Q: What does r²SCAN give for Rh3Th (Pm-3m, no. 221)?
A: The cell volume (Z = 1) is 69.04 Å³.

Task: estimate the LDA result for Sn3Na (Pm-3m, no. 221).
Answer: conventional cell volume 98.43 Å³ and number of formula units Z 1

Task: estimate the rVV10 result for C3H12AlN (R3m, no. 160).
Answer: volume of the unit cell (hexagonal axes) 458.9 Å³, number of atoms in the cell 51 and volume per atom 8.997 Å³

Q: What does GGA-PBEsol give for Sc5SbBi4 (Immm)?
A: The cell volume is 516.7 Å³, the number of formula units Z is 2 and the volume per atom is 25.84 Å³.

Q: What does r²SCAN+U give for Rh2FeBO6 (Pnma, no. 62)?
A: The conventional cell volume (40 atoms) is 390.8 Å³ and the volume per atom is 9.770 Å³.

Q: What does r²SCAN give for cesium hafnium iodide (Fm-3m, no. 225)?
A: The volume of the unit cell is 1642 Å³, the number of atoms in the cell is 36 and the volume per atom is 45.61 Å³.

Task: estimate the HSE06+D3 result for Bi2GeTe4 (R-3m, no. 166).
Answer: cell volume (hexagonal axes) 634.4 Å³ and number of formula units Z 3

Q: What does r²SCAN give for CoThEr (P2_1/m, no. 11)?
A: The conventional cell volume (6 atoms) is 149.3 Å³ and the volume per atom is 24.89 Å³.

Q: What does r²SCAN give for sodium niobate (R3m, no. 160)?
A: The unit-cell volume (hexagonal axes) is 186.5 Å³ and the number of formula units Z is 3.

Q: What does optB88-vdW give for hexagonal antiperovskite Ba3NaN?
A: The unit cell volume is 399.3 Å³ and the number of formula units Z is 2.

Task: estimate the LDA result for SnZrPb2O6 (R3m, no. 160).
Answer: volume of the unit cell (hexagonal axes) 414.6 Å³ and number of formula units Z 3

Task: estimate the r²SCAN+rVV10 result for Pd2TeSeO6 (Cm, no. 8).
Answer: unit cell volume 287.3 Å³, number of atoms in the cell 20 and volume per atom 14.36 Å³

Task: estimate the GFN1-xTB (tight binding) result for Al12As9Sb2P (Pm, no. 6).
Answer: conventional cell volume (Z = 1) 531.1 Å³

Q: What does PET-OMat-S+D3(BJ) (machine-learned potential) give for WTiLi2O6 (R3, no. 146)?
A: The volume of the unit cell (hexagonal axes) is 301.9 Å³ and the number of atoms in the cell is 30.

Q: What does PET-OMat-S (machine-learned potential) give for Pt2ThGe2 (I4/mmm, no. 139)?
A: The conventional cell volume (10 atoms) is 194.3 Å³.

Task: estimate the optB86b-vdW result for wurtzite cadmium selenide.
Answer: cell volume V (4 atoms) 116.1 Å³

Task: estimate the r²SCAN result for TbNdCa3Te3Se2 (R3m, no. 160).
Answer: volume of the conventional unit cell (hexagonal axes, Z = 3) 876.3 Å³ and volume per atom 29.21 Å³

Q: What does EAM (force field) give for Ag2Cu5 (R-3m)?
A: The cell volume (hexagonal axes) is 288.4 Å³ and the number of atoms in the cell is 21.

Q: What does r²SCAN give for Ga2ZnGeAs4 (I-42m, no. 121)?
A: The unit cell volume is 362.2 Å³ and the number of atoms in the cell is 16.

Q: What does r²SCAN give for Mg4Cu4AsP3 (P-43m, no. 215)?
A: The volume of the unit cell is 199.7 Å³, the number of formula units Z is 1 and the volume per atom is 16.64 Å³.

Q: What does r²SCAN give for rubidium diuranate (P2_1/c, no. 14)?
A: The unit cell volume (Z = 2) is 393.1 Å³ and the volume per atom is 17.87 Å³.

Task: estimate the r²SCAN result for Ac4Se3SBr4 (I-42m, no. 121).
Answer: unit cell volume 813.9 Å³ and number of formula units Z 2

Q: What does TPSSh give for Li2NaKRb4Te4 (I-42m, no. 121)?
A: The unit cell volume is 906.1 Å³ and the number of formula units Z is 2.

Task: estimate the GGA-PBE result for CdZnTe2 (I4/mcm).
Answer: unit cell volume (16 atoms) 431.2 Å³